crystal; symmetry; system; functional; remark; result
zinc-blende Si0.5Ge0.5; #216; C-vacancy pair (C(Si)–V(Si)), chemically ordered alloy; DFT-HSE06; "C_Si–v_Si can rearrange into a lower defect; another spin is within 0.1 eV"; net spin moment (charge -1) 1 μB
film of crystalline WC on a-HfSiO4, with 7 interfacial O atoms per nm²; -; -; r2SCAN with HSE06 band edges; "a learned potential made the glass; doubtful"; hole barrier 4.119 eV
orthorhombic ordered BaMg0.5Zn1.5; #63; -; DFT-r2SCAN; -; "mean Bader charge (Ba) 1.03 e; mean Bader charge (Mg) 0.35 e; mean Bader charge (Zn) -0.80 e"
Ba6SbAs2P; P21/c; -; r2SCAN+rVV10; -; mean electron effective mass 0.29 electron masses
LaY2S4; Cmcm; -; DFT-r2SCAN; -; "reflectance (450 nm) 16 %; reflectance (550 nm) 12 %; reflectance (633 nm) 10 %; reflectance (650 nm) 10 %"
monoclinic MnFe2Ni2; #12; -; DFT-r2SCAN; -; "density of states within about 0.4 eV of the Fermi level 0.756 states/eV per atom; spin polarisation near the Fermi level -53.98 %; largest spin moment on one atom 3.409 μB"
orthorhombic LaMg7Ag5; #44; -; DFT-r2SCAN; -; "elastic constant (C44) 16.1 GPa; elastic constant (C55) 13.9 GPa; elastic constant (C66) 19.0 GPa"
thortveitite (Sc2Si2O7); C2/m; N on O's site, site 4i at 0.39 0 0.72; r2SCAN with HSE06 band edges; further charges may be stable; emission width at 300 K (electron capture at charge 0) 0.80 eV
tetragonal Zr2Cu3; #129; -; vdW-DF-cx; doubtful: it includes the strain energy of another functional's geometry; formation energy -0.12 eV per atom
CuHfVO5; P-1; -; DFT-r2SCAN; -; volume 10.6 Å³ per atom
monoclinic Ra2MgBr6; #14; -; r2SCAN+rVV10; -; "energy above hull 8 meV/atom; cohesive energy 3.80 eV/atom; density 5.27 g/cm³; formation energy with spin-orbit coupling -2.230 eV/atom"
ZnPdO3; R-3; at 600 K; DFT-r2SCAN; -; "lattice thermal conductivity (a) 6.0 W/(m K); lattice thermal conductivity (b) 6.0 W/(m K); lattice thermal conductivity (c) 3.6 W/(m K)"
cubic NbWMn2; #225; -; MACE-MPA-0 (machine-learned potential); -; volume 14.0 Å³ per atom
Pb4HgTe5; I4/mmm; -; GFN1-xTB (tight binding); -; volume 29.7 Å³ per atom
monoclinic Mg2Te2O7; #8; -; DFT-r2SCAN; -; static dielectric constant 10.8
orthorhombic BaDyCuTe3; #63; -; DFT-HSE06; 4f levels left out; "calculated least direct gap 1.47 eV; calculated band gap with spin-orbit coupling 0.97 eV"
cubic AuNbF6; #225; -; DFT-PBEsol; doubtful: the cell is unstable against strain in DFT; "elastic constant C11 28.62 GPa; elastic constant C12 37.32 GPa; elastic constant C44 -0.86 GPa"
tetragonal BaH(OH); #129; -; DFT-r2SCAN; -; "electron mass (in the ab plane) 0.49 m_e; electron mass (along c) 0.63 m_e"
triclinic BaSn2VF8; #2; -; r2SCAN+U; -; isochoric specific heat at 298 K 0.465 J/(g K)
orthorhombic HfPt2Cu; #59; -; DFT-r2SCAN; -; volume 15.5 Å³ per atom
monoclinic As2P; #12; -; HSE06 with spin–orbit coupling; -; undoped conductivity over relaxation time (900 K) 0.0013 ×10¹⁸ per Ω m s
tetragonal TbZn2PN4; #121; -; DFT-r2SCAN; -; formation energy -0.91 eV per atom
Ba2ThO4; Pbam; -; DFT-r2SCAN; -; "field gradient Vzz (Ba) -11.2 ×10²¹ V/m²; field gradient's asymmetry (Ba) 0.17; quadrupole coupling size (Ba) 63.6 MHz; highest NQR line (Ba) 32.0 MHz; field gradient Vzz (Th) 52.4 ×10²¹ V/m²; field gradient's asymmetry (Th) 0.05"
bulk 2H-MoS2; -; Na(i) diffusion, 1+ charge state; RPA+ on HSE06's orbitals; "r2SCAN's barrier changed by -0.16 eV from the smaller supercell to the larger, so it may not be converged in the cell's size; The program warned of gap_may_close; this method missed its lab check"; migration barrier (within the (0 0 1) plane) 1.16 eV